AgInSTe (Cc) / sX-LDA / theoretical minimum direct band gap 0.995 eV